| Compound | Symmetry | Theory | Result |
|---|---|---|---|
| Li3NpTi2Se6 | C2/m | r2SCAN meta-GGA | band centre from the Fermi level (filled shells, Se 4p) -3.28 eV |
| Y4CTe2Se | #10 | r2SCAN meta-GGA | band centre from the Fermi level (filled shells, Te 5p) -3.65 eV; electrons per atom (filled shells, Se 4p) 4.6; band centre from the Fermi level (filled shells, Se 4p) -4.96 eV |
| zirconium vanadium telluride (ZrVTe4) | #12 | r2SCAN+rVV10 | band centre from the Fermi level (filled shells, Te 5p) -2.58 eV |
| thallium manganese scandium telluride (Tl3Mn2ScTe6) | #12 | r2SCAN+rVV10 | band centre from the Fermi level (filled shells, Sc 3d) -2.26 eV; electrons per atom (filled shells, Te 5s) 1.8; band centre from the Fermi level (filled shells, Te 5s) -11.04 eV; electrons per atom (filled shells, Te 5p) 4.6; band centre from the Fermi level (filled shells, Te 5p) -2.50 eV |